Simulation summary

crystal; symmetry; case; functional; lowest q = 0 optical phonon frequency ν_opt (minus sign if imaginary) [cm^-1]
CaCoNi2Ga4; R-3m, rhombohedral; -; PBEsol; 89.11
ordered Sn0.125Ge0.625Si0.25; Cmm2, orthorhombic; under biaxial strain of +3% in the (001) plane; GFN1-xTB (tight binding); 56.77